{"compound": "Ca7Fe4Pb13", "space_group": "P4/m", "method": "DFT-PBE", "remark": "another spin order may be lower", "total spin moment [μB per formula unit]": 8.71}
{"compound": "orthorhombic CaCr2O4 (calcium chromite)", "space_group": "Pmma", "method": "r²SCAN+U", "magnetic moment [μB per formula unit]": 0.00}
{"compound": "tetragonal RbAlTe2", "space_group": "I-4m2", "method": "r²SCAN+rVV10", "magnetic moment [μB per formula unit]": 0.00}
{"compound": "monoclinic YMn3Al2Ga2O12", "space_group": "C2/m", "method": "DFT (LDA)", "remark": "not the ground state", "total spin moment per formula unit [μB]": 12.0}
{"compound": "tetragonal Ti3RhCo2", "space_group": "P4/mmm", "method": "DFT (LDA)", "remark": "doubtful", "net moment [μB/formula unit]": 0.00}
{"compound": "tetragonal CaCuCl4", "space_group": "I4/mcm", "method": "AM05", "remark": "doubtful: the smearing may have much effect on the result", "total spin moment [μB per formula unit]": 0.00}
{"compound": "monoclinic RbCoNpS3", "space_group": "P2_1/m", "method": "r²SCAN+rVV10", "M_tot per f.u. [μ_B]": 0.00}
{"compound": "barylite-1O (BaBe2Si2O7)", "method": "DFT-r2SCAN", "net magnetic moment [μB/formula unit]": 0.00}